Simulation summary

HSE06 hybrid DFT gives In2CuVS4 in Amm2 (remark: another spin order may be lower) a net magnetic moment of 2.00 μB/formula unit.

r2SCAN meta-GGA predicts that HfTa2C in Cmmm has a net magnetic moment of 0.00 μB/formula unit.

r2SCAN meta-GGA predicts that Ti3Ta3Mn6Ge5Si in Amm2 has a net magnetic moment of 16.39 μB/formula unit.

r2SCAN meta-GGA predicts that Ca2CuO2Cl in R-3m has a net magnetic moment of 0.00 μB/formula unit.

DFT (PBEsol) gives Ru4Co4Si3Ge in Pm a net magnetic moment of 0.33 μB/formula unit.

DFT-LDA gives Co4Rh in I4/m a net magnetic moment of 7.16 μB/formula unit.

r2SCAN meta-GGA predicts that YZr2Ga2 in P4/mbm has a net magnetic moment of 1.18 μB/formula unit.

r2SCAN meta-GGA predicts that NaAgCu2Se2 in P4/nmm has a net magnetic moment of 0.00 μB/formula unit.

r2SCAN meta-GGA gives CoNi12Sb3 in P4/mmm a net magnetic moment of 3.87 μB/formula unit.

HSE06 hybrid DFT predicts that Rh4Ni in C2/m (remark: another spin order may be lower) has a net magnetic moment of 1.56 μB/formula unit.

DFT (PBEsol) gives CdNiO2 in R-3m (remark: other calculations of this phase find no net moment) a net magnetic moment of 1.99 μB/formula unit.

r²SCAN+rVV10 gives Rb2La2PaSe6 in C2/m a net magnetic moment of 1.00 μB/formula unit.